Formula, Symmetry, Case, Theory, Remark, Result
Al16AuCu7, "Fm-3m, cubic", -, r2SCAN, -, compression modulus 109 GPa
TlRbSe, "P21/m, monoclinic", -, r²SCAN+rVV10, -, energy above hull (E_hull) 13 meV per atom; cohesive energy 2.83 eV/atom; ρ_calc 5.58 g/cm^3; energy of formation including the spin-orbit interaction -0.848 eV/atom
RuNb4S8, P63/mmc, -, r2SCAN, -, Ru 4d partial density of states at the Fermi level per eV per Ru atom 0.48; Nb 4d partial density of states at the Fermi level per eV per Nb atom 0.46; S 3p partial density of states at the Fermi level per eV per S atom 0.11
RuRhLa2O8, "P-1, triclinic", -, r²SCAN shifted to the HSE06 gap, -, refractive index at 589 nm in a direction 14° from the a axis 2.39; refractive index at 589 nm in a direction 27° from the b axis 3.01; refractive index at 589 nm at 8° to the c axis 3.59
InMg2AgS4, "I-42m, tetragonal", vacant Ag site, r²SCAN with HSE06 band edges, further charges may be stable, full width at half maximum of the emission band at 300 K for electron capture at charge 0 0.41 eV
Al4AgBa3, "Pmmn, orthorhombic", -, r2SCAN, -, free-carrier plasma energy without interband screening 2.09 eV; minimum unscreened plasma energy over polarizations 0.80 eV; energy of the lowest plasmon mode 9.85 eV; fraction of incident sunlight absorbed by an opaque specimen 48 %; light transmittance τv of a 10 nm layer 29 %; width of the photon-energy range with hyperbolic dispersion 0.00 eV
TlGeClF6, "P1, triclinic", -, r2SCAN, -, Vzz(Tl) -14.5 ×10²¹ V/m²; asymmetry parameter η of the Tl EFG tensor 0.73; Vzz(Ge) -5.96 ×10²¹ V/m²; asymmetry parameter η of the Ge EFG tensor 0.40; size of the Ge NMR quadrupolar coupling CQ 28.2 MHz; highest NQR transition frequency for Ge 4.65 MHz
Zn3Au2IrY3, "P-62m, hexagonal", -, r2SCAN, -, formation energy -0.73 eV/atom
Li2Ge3I8, "C2/m, monoclinic", -, r²SCAN+rVV10, -, germanium 4s occupation number per atom 2.0; mean energy of the filled germanium 4s states measured from the valence band edge -6.57 eV; germanium 4p occupation number per atom 1.9; iodine 5p occupation number per atom 5.3; mean energy of the filled iodine 5p states measured from the valence band edge -2.07 eV
Zr2NbCo2, Immm, -, HSE06, -, min. optical phonon freq. at Γ (imag. as negative) 116.8 cm^-1
AlOs3Hf2(01-15) slab, "R-3m, rhombohedral", -, r2SCAN, -, WF 4.55 eV
NpPb2Tl3S6, "C2/m, monoclinic", -, r²SCAN+rVV10, -, energy above hull (E_hull) 22 meV per atom; cohesive energy 3.91 eV/atom; ρ_calc 7.45 g/cm^3; energy of formation including the spin-orbit interaction -0.786 eV/atom
Cd2SeTe, P3m1, -, optB88-vdW, -, average volume per atom 32.7 Å³ per atom
LaOAt, P4/nmm, "sheet, 2 layers", rev-vdW-DF2, -, energy of cleavage 0.24 J/m^2
CaAgGa2Si, Imm2, on the lattice of CaCuGa2Si, r2SCAN, doubtful: two programs disagree under PBEsol, mean nearest-neighbour (NN) spacing 2.553 Å
CrErO4, "I4122, tetragonal", -, r²SCAN+U, -, shear modulus of elasticity 54.7 GPa; Young's modulus E 146 GPa; Poisson's ratio 0.34; ρ_calc 6.12 g/cm^3; bulk modulus −V(∂P/∂V) 146 GPa; elastic anisotropy (universal index) 1.9
ZnCd2STe2, "I-4m2, tetragonal", -, Stillinger-Weber (force field), -, average volume per atom 28.9 Å³ per atom
Ca3Au2In4, C2/m, -, r2SCAN, -, plasma energy ħω_p 3.72 eV; root mean square (RMS) electron velocity on the Fermi surface 5.78 ×10⁵ m/s; ρ·λ 22.2 ×10⁻¹⁶ Ω m²; plasma frequency along the direction where it is lowest 2.90 eV; maximum plasma frequency 4.23 eV; product of resistivity and electron mean free path along the most favourable axis 17.0 ×10⁻¹⁶ Ω m²
2H-WS2, P63/mmc, O on S's site next to Re on W's site, HSE06, at or just beyond a band edge in HSE06, transition level ε(-1/0) measured from the VBM 1.52 eV; transition level ε(-1/0) measured down from the CBM -0.01 eV
Pd5AgSe8, "F-43m, cubic", -, r2SCAN, -, plasma energy ħω_p 2.50 eV; root mean square (RMS) electron velocity on the Fermi surface 3.43 ×10⁵ m/s; ρ·λ 29.3 ×10⁻¹⁶ Ω m²
Pt3CTe, "R-3, rhombohedral", -, r²SCAN+rVV10, -, net spin moment 0.00 μB/atom
AgMgBr3, "R-3, rhombohedral", -, PET-MAD-S 1.6 (machine-learned potential), -, average volume per atom 27.5 Å³ per atom
Ca3RuIn3Sn2, P-62m, -, r2SCAN, -, size of the Ru NMR quadrupolar coupling CQ 10.3 MHz; highest NQR transition frequency for Ru 3.08 MHz; Vzz(In) -9.43 ×10²¹ V/m²; asymmetry parameter η of the In EFG tensor 0.44; size of the In NMR quadrupolar coupling CQ 176 MHz; highest NQR transition frequency for In 28.9 MHz
Ni3CuSe8, "C2/m, monoclinic", -, r2SCAN, -, "colour parameter L* 83; color coordinate a* -2; CIELAB b* 5; CIE 1976 a,b chroma 5"
W2La2N5, "P4/mmm, tetragonal", -, r2SCAN, -, interband contribution to ε2 at 3 eV 7.0; interband contribution to ε2 at 5 eV 7.7
Nb2S3, "C2/m, monoclinic", -, MACE-MPA-0 (machine-learned potential), -, formation energy -1.05 eV/atom
CoSr2O2Cl2, "I4/mmm, tetragonal", -, HSE06, -, calculated electronic band gap 4.08 eV
CaMgCo3O8, Cm, -, N12, doubtful: it includes the strain energy of another functional's geometry, ΔE_mix vs. C2/m Ca2Co3O8 and C2/m Mg2Co3O8 18.29 meV per atom
YAgF4, "P4/mmm, tetragonal", -, HSE06, -, formation energy -3.27 eV/atom
W6CoPtNi4, Amm2, -1.5% biaxial strain in the (100) plane, r²SCAN+SOC, -, density of states N(E) averaged over approximately EF ± 0.4 eV 0.736 states/eV per atom
La2PdZn3, Pmm2, -, r2SCAN, -, shear modulus of elasticity 17.3 GPa; Young's modulus E 47.6 GPa; Poisson's ratio 0.38; ρ_calc 7.07 g/cm^3; bulk modulus −V(∂P/∂V) 60.7 GPa; elastic anisotropy (universal index) 0.44
Zr2AgS4, "Fd-3m, cubic", -, r2SCAN, -, DOS(EF) 0.51 per eV per atom